Q: What does r2SCAN meta-GGA give for LiGeBS4 in I-4, #82?
A: The in-plane electron effective mass m*_ab is 2.2 m_0 and the c-axis electron effective mass is 0.70 m_0.

Q: What does r2SCAN+U give for Ni6OF11 in P1, #1?
A: The m_e*[100] is 19 m_0.

Task: estimate the r2SCAN+rVV10 result for LaAmBr4 in C2/c.
Answer: electron m* at 3° relative to the c axis 0.73 m_0, electron eff. mass (3° off the (100) normal) 4.9 m_0 and electron m* (∥ b) 9.4 m_0

Task: estimate the r2SCAN+rVV10 result for KAgZrTe3 in P2_1/m, #11.
Answer: electron m* (∥ b) 0.30 m_0, electron mass 2° off the a-axis 0.69 m_0 and effective electron mass at 2° to the ab-plane normal 3.8 m_0

Task: estimate the r2SCAN meta-GGA result for Ba2SrO3 in P-3m1, #164.
Answer: in-plane electron effective mass m*_ab 0.51 m_0 and c-axis electron effective mass 0.58 m_0

Q: What does r2SCAN+U give for CaMn2Si4O12 in P1, #1?
A: The electron effective mass at 3° from the b axis is 5.6 m_0.

Q: What does r2SCAN+U+rVV10 give for KBiCrCl6 in C2/c, #15?
A: The electron eff. mass (18° off the (100) normal) is 5.0 m_0, the electron m* (∥ b) is 6.1 m_0 and the electron m* at 18° relative to the c axis is 19 m_0.

Task: estimate the r2SCAN meta-GGA result for La2CuInS5 in Pnma, #62.
Answer: electron m* (∥ b) 0.39 m_0, m_e*[100] 0.83 m_0 and c-axis electron effective mass 2.2 m_0

Q: What does r2SCAN+rVV10 give for Li2Ba2CeSe5 in C2/m?
A: The electron m* (∥ b) is 7.2 m_0.

Task: estimate the r2SCAN meta-GGA result for Na3BS3 in C2/c, #15.
Answer: electron m* at 13° relative to the c axis 1.6 m_0, electron eff. mass (13° off the (100) normal) 1.9 m_0 and electron m* (∥ b) 2.0 m_0

Q: What does r2SCAN+rVV10 give for TeBr4 in C2/c, #15?
A: The conduction-band effective mass at 9° from [101] is 0.77 m_0, the conduction-band effective mass at 23° from [10−1] is 2.6 m_0 and the electron m* (∥ b) is 5.7 m_0.

Q: What does r2SCAN meta-GGA give for Li2CuBrCl2 in Cmc2_1, #36?
A: The c-axis electron effective mass is 0.41 m_0, the m_e*[100] is 0.44 m_0 and the electron m* (∥ b) is 0.44 m_0.

Q: What does r2SCAN+rVV10 give for NpHCl5 in C2/c?
A: The electron effective mass along [101] is 3.7 m_0.

Task: estimate the r2SCAN+rVV10 result for C11H13NO4 in P-1, #2.
Answer: electron mass 2° off the a-axis 2.6 m_0, electron effective mass at 16° from the b axis 3.2 m_0 and conduction-band effective mass normal to the (001) plane 50 m_0

Task: estimate the r2SCAN meta-GGA result for Bi3CmO6 in R3, #146.
Answer: in-plane electron effective mass m*_ab 0.84 m_0 and c-axis electron effective mass 1.9 m_0

Q: What does r2SCAN meta-GGA give for CuCrZrS4 in Imma, #74?
A: The electron m* (∥ b) is 0.20 m_0, the m_e*[100] is 0.36 m_0 and the c-axis electron effective mass is 0.52 m_0.

Q: What does r2SCAN meta-GGA give for LiCuF4 in C2/m, #12?
A: The electron m* (∥ b) is 0.75 m_0, the conduction-band effective mass at 20° from [101] is 1.9 m_0 and the conduction-band effective mass at 18° from [10−1] is 48 m_0.

Task: estimate the r2SCAN+rVV10 result for C18H16 in P21/c.
Answer: electron m* (∥ b) 1.4 m_0, electron eff. mass (4° off the (100) normal) 1.6 m_0 and electron m* at 4° relative to the c axis 12 m_0

Task: estimate the r2SCAN+rVV10 result for In2Te3 in I4_1md, #109.
Answer: in-plane electron effective mass m*_ab 0.43 m_0 and c-axis electron effective mass 0.45 m_0
Experimentally, In2Te3 (F-43m) has an electron mass of 0.7 m_e (300 K). Experimentally, In2Te3 (α, F-43m) has an electron mass of 0.7 m_e (density-of-states).

Task: estimate the r2SCAN+U+rVV10 result for Co(OH)Cl in P63mc.
Answer: in-plane electron effective mass m*_ab 24 m_0

Task: estimate the r2SCAN+rVV10 result for C2H6Cd3I6N2O2 in Pnnm, #58.
Answer: c-axis electron effective mass 0.83 m_0 and m_e*[100] 2.2 m_0

Q: What does r2SCAN+rVV10 give for AgAl2Te3I in Cm?
A: The electron m* (∥ b) is 0.16 m_0, the c-axis electron effective mass is 0.88 m_0 and the effective mass of electrons normal to the (100) plane is 11 m_0.

Task: estimate the r2SCAN meta-GGA result for MgHfMoO6 in P4_2nm, #102.
Answer: in-plane electron effective mass m*_ab 3.6 m_0 and c-axis electron effective mass 1.7 m_0

Q: What does r2SCAN+rVV10 give for C16H10AuN6NaS6 in P2_1/c, #14?
A: The electron mass 10° off the a-axis is 4.4 m_0, the effective electron mass at 10° to the ab-plane normal is 21 m_0 and the electron m* (∥ b) is 23 m_0.

Q: What does r2SCAN meta-GGA give for SrSc(PO4)2 in C2/m, #12?
A: The conduction-band effective mass at 2° from [101] is 0.65 m_0, the electron m* (∥ b) is 6.5 m_0 and the conduction-band effective mass at 14° from [10−1] is 8.1 m_0.

Task: estimate the r2SCAN+rVV10 result for MgCd3Te4 in I-42m, #121.
Answer: in-plane electron effective mass m*_ab 0.13 m_0 and c-axis electron effective mass 0.14 m_0

Task: estimate the r2SCAN+rVV10 result for Cs2LiYBi2 in Ibam.
Answer: c-axis electron effective mass 0.90 m_0, m_e*[100] 1.6 m_0 and electron m* (∥ b) 13 m_0

Task: estimate the r2SCAN+U result for Ca8Fe5Al3O20 in P1.
Answer: effective electron mass at 15° to the ab-plane normal 47 m_0

Task: estimate the r2SCAN+rVV10 result for CsSiTe3 in Cc, #9.
Answer: effective mass of electrons normal to the (100) plane 0.74 m_0, c-axis electron effective mass 1.2 m_0 and electron m* (∥ b) 1.9 m_0

Task: estimate the r2SCAN meta-GGA result for SrZrSi2O7 in C2.
Answer: effective electron mass at 15° to the ab-plane normal 2.5 m_0, electron mass 15° off the a-axis 4.6 m_0 and electron m* (∥ b) 6.3 m_0

Task: estimate the r2SCAN+U result for Co2Fe3Nb(PO4)6 in R3.
Answer: in-plane electron effective mass m*_ab 34 m_0 and c-axis electron effective mass 16 m_0

Task: estimate the r2SCAN+rVV10 result for Bi(AsF6)F2 in P21/m.
Answer: electron effective mass along [101] 0.86 m_0, electron m* (∥ b) 0.92 m_0 and conduction-band effective mass at 6° from [10−1] 1.4 m_0